Computed values

When Hf3Rh5 on O-terminated diamond(111) is calculated with r2SCAN with HSE06 band edges (remark: this method failed its lab check), the φBn is 4.05 eV and the φBp is 1.24 eV.
When a Cu(111)/SiO2(001) (α-cristobalite structure) stack is calculated with r2SCAN+rVV10 with HSE06 band edges, the φBn is 3.47 eV. Measurements on Cu on SiO2 (amorphous) find a Schottky barrier for electrons of 3.8 eV (film, relative to Al barrier set at 3.2 eV, MOS flat-band voltage).
We ran r2SCAN+rVV10 with HSE06 band edges on Mg(0001) (P63/mmc) on Sb2S3(100) (Pnma) (remark: this method failed a lab check: a barrier's change between two metals on one substrate) and found that its φBn is 0.48 eV and its φBp is 1.31 eV.
We ran r2SCAN+rVV10 with HSE06 band edges on a Ru(0001)/Nb2O5(100) (B-type pentoxide structure) stack and found that its φBn is 0.84 eV.
We ran r2SCAN with HSE06 band edges on the AlGaN2(10-10)–Au2Pb interface (remark: this method failed its lab check) and found that its φBn is 1.99 eV and its φBp is 2.19 eV.
When TaC(100) (Fm-3m) on LaAlO3(110) (Pm-3m) is calculated with r2SCAN+rVV10 with HSE06 band edges (remark: this method failed a lab check: a barrier's change between two metals on one substrate), the φBn is 0.80 eV and the φBp is 4.07 eV.
We ran r2SCAN with HSE06 band edges on CoSi2 on CdS(0001) (remark: this method failed a lab check: a barrier's change between two contacts on one III–V crystal; this method failed a lab check: a barrier's change between two nitrides or other such compounds on Si or Ge) and found that its φBn is 0.507 eV and its φBp is 1.66 eV.
When the O-terminated diamond(110)–NbGe2 interface is calculated with r2SCAN with HSE06 band edges (remark: this method failed its lab check), the φBn is 3.97 eV and the φBp is 1.33 eV.